DFT results

According to PBE0, SrCd$_{3}$O$_{4}$ (strontium cadmium oxide) (R$\bar{3}$c, #167) has a unit cell volume (hexagonal axes) of 671.5 Å³, a number of atoms in the cell of 48 and a volume per atom of 13.99 Å³.
According to PET-OMat-S (machine-learned potential), silver gallium diselenide (AgGaSe$_{2}$) (P$\bar{4}$m2, #115) has a unit cell volume (4 atoms) of 103.1 Å³ and a volume per atom of 25.78 Å³.
At the HSEsol level, V (Im-3m) shows a unit-cell volume of 25.78 Å³ and a number of atoms in the cell of 2.
According to PBEsol, RuWO$_{5}$ (ruthenium tungsten oxide) (Amm2, #38) has a unit-cell volume of 179.4 Å³ and a number of formula units Z of 2.
According to HSE06, Ba$_{2}$CrNbSO$_{5}$ (I4mm, #107) (remark: not the ground state) has a unit cell volume (20 atoms) of 293.7 Å³.
At the LDA level, Sc$_{2}$Sb$_{2}$S$_{3}$Te$_{3}$ (Cm, #8) shows a unit cell volume of 514.7 Å³ and a number of atoms in the cell of 20.
At the r2SCAN+rVV10 level, B2 IrGa shows a volume of the unit cell of 27.57 Å³ and a number of formula units Z of 1.
At the r2SCAN level, ScNi$_{2}$Si$_{2}$ (scandium nickel silicide) (I4/mmm, #139) shows a volume of the conventional unit cell of 137.1 Å³, a number of formula units Z of 2 and a volume per atom of 13.71 Å³.
At the r2SCAN level, SrZn intermetallic (Pnma, #62) shows a unit-cell volume of 251.5 Å³ and a number of formula units Z of 4.
At the SevenNet-0 (machine-learned potential) level, Sr$_{2}$SnPbO$_{6}$ (strontium tin lead oxide) (Pmm2, #25) shows a cell volume V (10 atoms) of 149.8 Å³.
At the r2SCAN level, europium hexaboride (EuB$_{6}$) (Pm$\bar{3}$m, #221) shows a unit cell volume (7 atoms) of 71.47 Å³.
At the r2SCAN level, Na$_{2}$SrPbBr$_{6}$ (sodium strontium lead bromide) (R3, #146) shows a cell volume V (hexagonal axes, Z = 3) of 1009 Å³.
According to rVV10, lithium fluoride (LiF) (I4/mmm, #139) (remark: doubtful: two programs disagree under rVV10) has a conventional cell volume of 83.28 Å³ and a number of atoms in the cell of 8.
According to PBEsol, LaTiPt$_{2}$ intermetallic (Fm$\bar{3}$m, #225) (remark: not the ground state) has a conventional cell volume (Z = 4) of 314.1 Å³.
According to r2SCAN, In$_{3}$Ga$_{2}$P$_{2}$Sb$_{3}$ (R3m, #160) has a unit-cell volume (hexagonal axes) of 870.6 Å³ and a number of formula units Z of 3.
At the r2SCAN level, CoNi$_{2}$Ga$_{2}$Ge (cobalt nickel gallium germanide) (Cmmm, #65) shows a volume of the conventional unit cell (12 atoms) of 165.2 Å³.
At the MACE-MPA-0 (machine-learned potential) level, NbZrO$_{4}$ (niobium zirconium oxide) (P4/nbm, #125) shows a unit cell volume (12 atoms) of 137.4 Å³.
According to r2SCAN, HfCuSi (hafnium copper silicide) (I4/mmm, #139) has a unit cell volume of 181.4 Å³ and a number of atoms in the cell of 12.
At the r2SCAN+D3(BJ) level, Mg2STe (R3m) shows a cell volume (hexagonal axes, 24 atoms) of 657.4 Å³.
According to HSE12, Pd$_{6}$AuAl$_{2}$ intermetallic (Fmmm, #69) has a cell volume V of 536.6 Å³, a number of formula units Z of 4 and a volume per atom of 14.91 Å³.
At the rSCAN level, HfCo$_{3}$B (hafnium cobalt boride) (Pm$\bar{3}$m, #221) shows a unit cell volume (Z = 1) of 56.02 Å³ and a volume per atom of 11.20 Å³.
At the AM05 level, GeTiN$_{2}$O (I4mm, #107) shows a unit cell volume (10 atoms) of 138.7 Å³.
According to PBE, ordered W$_{0.875}$Mo$_{0.125}$ (P$\bar{4}$m2, #115) has a unit cell volume of 130.4 Å³ and a number of atoms in the cell of 8.
At the r2SCAN+rVV10 level, BeThO$_{3}$ (beryllium thorium oxide) (P2$_{1}$/m, #11) shows a unit cell volume of 122.5 Å³ and a number of formula units Z of 2.